Simulation summary

According to r2SCAN, Ni3InTe2 (I4/mmm) has a colour CIELAB (L*) of 78, a colour CIELAB (a*) of 0.00, a colour CIELAB (b*) of 1 and a colour CIELAB (C*) of 1.
According to r2SCAN, Ba3Ag4Sn4 (Immm) has a colour CIELAB (L*) of 70, a colour CIELAB (a*) of 7, a colour CIELAB (b*) of 1 and a colour CIELAB (C*) of 7.
According to r2SCAN, ZrTi2Ga (P2/m) has a colour CIELAB (L*) of 78, a colour CIELAB (a*) of 0.00, a colour CIELAB (b*) of 2 and a colour CIELAB (C*) of 2.
At the r2SCAN level, InCr2S4 (Fd-3m) shows a colour CIELAB (L*) of 56, a colour CIELAB (a*) of -3, a colour CIELAB (b*) of -5 and a colour CIELAB (C*) of 6.
At the r2SCAN level, Ag3In2Ga (Cmcm) shows a colour CIELAB (L*) of 91, a colour CIELAB (a*) of 0.00, a colour CIELAB (b*) of 3 and a colour CIELAB (C*) of 3.
According to r2SCAN, Sr3Cu4Sn4 (Immm) has a colour CIELAB (L*) of 75, a colour CIELAB (a*) of -1, a colour CIELAB (b*) of 9 and a colour CIELAB (C*) of 9.
At the r2SCAN level, HfTi2Se (Cmcm) shows a colour CIELAB (L*) of 77, a colour CIELAB (a*) of 2, a colour CIELAB (b*) of 3 and a colour CIELAB (C*) of 4.
According to r2SCAN, CoNi6Pd (P4/mmm) has a colour CIELAB (L*) of 87, a colour CIELAB (a*) of 0.00, a colour CIELAB (b*) of 3 and a colour CIELAB (C*) of 3.
At the r2SCAN level, Ti4HgGaN2 (P-6m2) shows a colour CIELAB (L*) of 78, a colour CIELAB (a*) of -2, a colour CIELAB (b*) of 3 and a colour CIELAB (C*) of 4.
At the r2SCAN level, Ca2RhGa12 (P4/mmm) shows a colour CIELAB (L*) of 82, a colour CIELAB (a*) of -3, a colour CIELAB (b*) of -1 and a colour CIELAB (C*) of 3.
At the r2SCAN level, MgZrAu (P-62m) shows a colour CIELAB (L*) of 80, a colour CIELAB (a*) of 3, a colour CIELAB (b*) of 6 and a colour CIELAB (C*) of 6.
At the r2SCAN level, HoAl3 (R-3m) shows a colour CIELAB (L*) of 82, a colour CIELAB (a*) of 1, a colour CIELAB (b*) of 0.00 and a colour CIELAB (C*) of 1.
According to r2SCAN, V7Sn (I4/mmm) has a colour CIELAB (L*) of 77, a colour CIELAB (a*) of 1, a colour CIELAB (b*) of 1 and a colour CIELAB (C*) of 2.
At the r2SCAN level, La2AgGa (P4/mmm) shows a colour CIELAB (L*) of 81, a colour CIELAB (a*) of 2, a colour CIELAB (b*) of 5 and a colour CIELAB (C*) of 5.
According to r2SCAN, SrZn5 (Pnma) has a colour CIELAB (L*) of 83, a colour CIELAB (a*) of -1, a colour CIELAB (b*) of -1 and a colour CIELAB (C*) of 1.
At the r2SCAN level, CaPt4Ga2Al (R-3m) shows a colour CIELAB (L*) of 84, a colour CIELAB (a*) of -2, a colour CIELAB (b*) of 8 and a colour CIELAB (C*) of 8.
At the r2SCAN level, Ba5Mg4Ag4 (I4/m) shows a colour CIELAB (L*) of 84, a colour CIELAB (a*) of -2, a colour CIELAB (b*) of 5 and a colour CIELAB (C*) of 5.
At the r2SCAN level, LaScAs2 (R-3m) shows a colour CIELAB (L*) of 68, a colour CIELAB (a*) of -1, a colour CIELAB (b*) of 0.00 and a colour CIELAB (C*) of 1.
According to r2SCAN, Pd4Cu3Sb (Pmma) has a colour CIELAB (L*) of 80, a colour CIELAB (a*) of 2, a colour CIELAB (b*) of 4 and a colour CIELAB (C*) of 5.
According to r2SCAN, BaPt3Au2 (P6/mmm) has a colour CIELAB (L*) of 80, a colour CIELAB (a*) of 0.00, a colour CIELAB (b*) of 5 and a colour CIELAB (C*) of 5.
According to r2SCAN, Au4Zn3 (Im-3m) has a colour CIELAB (L*) of 95, a colour CIELAB (a*) of -3, a colour CIELAB (b*) of 6 and a colour CIELAB (C*) of 6.
At the r2SCAN level, CrNiAl2 (P4/mmm) shows a colour CIELAB (L*) of 77, a colour CIELAB (a*) of -1, a colour CIELAB (b*) of 5 and a colour CIELAB (C*) of 5.
According to r2SCAN, BaCaGe3 (Cmcm) has a colour CIELAB (L*) of 71, a colour CIELAB (a*) of -3, a colour CIELAB (b*) of 4 and a colour CIELAB (C*) of 5.
According to r2SCAN, Mg2Ir2B (Cmmm) has a colour CIELAB (L*) of 73, a colour CIELAB (a*) of -1, a colour CIELAB (b*) of 6 and a colour CIELAB (C*) of 6.